1. C20H30Br2Th (Fmm2): r2SCAN+rVV10 electron effective mass along [100] 21 m₀
2. Ba$_{2}$Pd$_{2}$Bi$_{3}$ (Cmcm, orthorhombic): r2SCAN+rVV10 average QTAIM atomic volume of Ba 27.3 Å^3, average QTAIM atomic volume of Pd 22.5 Å^3, average QTAIM atomic volume of Bi 35.5 Å^3